Simulation summary

[r²SCAN+rVV10] AuTeCl₇ (space group P1̄): electric field gradient V_zz at Te = -28.9 ×10²¹ V/m², asymmetry parameter η of the Te EFG tensor = 0.10
[r²SCAN with HSE06 band edges] Si(110)/Lu₃Si₅ interface, with interfacial S (remark: this method failed its lab check): n-type SBH = 0.72 eV, p-type SBH = 0.40 eV
[r²SCAN] SrCaAl₂Si₂N₆ (space group P1): highest electromechanical coupling k² in the thickness-shear mode = 4.5 %, maximum effective transverse piezoelectric coefficient e_31,f = 0.85 C/m², (e_31,f²/ε)_max = 7.2 GPa
[r²SCAN+rVV10] TaMoTe₄ (space group Pm): first-neighbor distance r(Mo–Te) = 2.74 angstrom, first-neighbor distance r(Ta–Te) = 2.74 angstrom
[rev-vdW-DF2] SrBi2O4 (space group C2/m): average electron effective mass = 0.45 m_0
[PBEsol] Nb₄W₃Mo₂ (101̄0) surface (space group P3̄m1), film thickness 11.7 Å: surface energy γ = 3.33 J m-2
[a dielectric-dependent hybrid+SOC] junction between NaTaO₃ and K₀.₅Na₀.₅NbO₃, strained to NaTaO₃ (001) (remark: this method failed a lab check: barrier for electrons): conduction band step from NaTaO₃ to K₀.₅Na₀.₅NbO₃ = -0.963 eV
[r²SCAN+rVV10] W₃Se₄S₂ (space group P6̄m2): mass density = 8.44 g/cm^3
[r²SCAN] Y₄.₅In₁.₅WO₁₂ (space group R3̄), disordered solid solution: alloy mixing energy E_mix = 8.6 meV atom⁻¹, enthalpic interaction parameter = 0.145 eV per shared site, mass density = 6.24 g/cm^3, relative volume of mixing ΔV_mix/V_Vegard = 0.6 %
[r²SCAN] BaAg₂Ta₂O₇ (space group I4/mmm): m* of holes parallel to the (001) plane = 2.4 m_0, effective mass of holes in the c direction = 1.9 m_0
[r²SCAN+rVV10] HfS₂(0001) covered by Yb(111): d_min (film–substrate) = 2.72 angstrom, interface dipole Δ = -2.25 eV
[r²SCAN] Zr₃PS₃ (space group I4₁32): electric field gradient V_zz at Zr = -1.44 ×10²¹ V/m², asymmetry parameter η of the Zr EFG tensor = 0.39, Zr quadrupolar coupling magnitude = 6.12 MHz, highest Zr NQR frequency = 1.79 MHz, electric field gradient V_zz at P = -0.029 ×10²¹ V/m², asymmetry parameter η of the P EFG tensor = 0.00